Computed values

crystal; space group; method; remark; result
Ir2TiCa; P4/mmm; DFT (PBEsol); -; "resistivity times mean free path, ρλ (in the basal plane) 14.61 10⁻¹⁶ Ω m²; resistivity times mean free path, ρλ (along c) 9.432 10⁻¹⁶ Ω m²; Poisson's ratio (Hill average) 0.297; longitudinal speed of sound in a polycrystal 4.540 km/s; transverse speed of sound in a polycrystal 2.437 km/s; elastic Debye temperature 317.0 K"
Al3CuNiPt; P3m1; DFT (PBEsol); -; "resistivity times mean free path, ρλ (in the basal plane) 10.66 10⁻¹⁶ Ω m²; resistivity times mean free path, ρλ (along c) 16.42 10⁻¹⁶ Ω m²; Poisson's ratio (Hill average) 0.340; longitudinal speed of sound in a polycrystal 5.405 km/s; transverse speed of sound in a polycrystal 2.659 km/s; elastic Debye temperature 378.1 K"
MgAgZn2; P4/mmm; DFT (r2SCAN); doubtful; resistivity times mean free path, ρλ (in the basal plane) 7.998 10⁻¹⁶ Ω m²
IrRuLaP2; I-4m2; DFT (PBEsol); -; "resistivity times mean free path, ρλ (in the basal plane) 20.04 10⁻¹⁶ Ω m²; resistivity times mean free path, ρλ (along c) 13.93 10⁻¹⁶ Ω m²; Poisson's ratio (Hill average) 0.319; longitudinal speed of sound in a polycrystal 4.667 km/s; transverse speed of sound in a polycrystal 2.406 km/s; elastic Debye temperature 309.5 K"
InCuPt2; I4/mmm; DFT (r2SCAN); -; "resistivity times mean free path, ρλ (in the basal plane) 12.58 10⁻¹⁶ Ω m²; resistivity times mean free path, ρλ (along c) 8.005 10⁻¹⁶ Ω m²"
Nb2InC (niobium indium carbide); R3m; DFT (r2SCAN); -; "resistivity times mean free path, ρλ (in the basal plane) 11.29 10⁻¹⁶ Ω m²; resistivity times mean free path, ρλ (along c) 37.44 10⁻¹⁶ Ω m²"
CuPdSc2; P4/mmm; DFT (PBEsol); -; "resistivity times mean free path, ρλ (in the basal plane) 7.737 10⁻¹⁶ Ω m²; resistivity times mean free path, ρλ (along c) 9.681 10⁻¹⁶ Ω m²"
Ni3PdSi2; P4mm; DFT (PBEsol); -; "resistivity times mean free path, ρλ (in the basal plane) 23.33 10⁻¹⁶ Ω m²; resistivity times mean free path, ρλ (along c) 31.57 10⁻¹⁶ Ω m²; Poisson's ratio (Hill average) 0.355; longitudinal speed of sound in a polycrystal 6.102 km/s; transverse speed of sound in a polycrystal 2.891 km/s; elastic Debye temperature 424.9 K"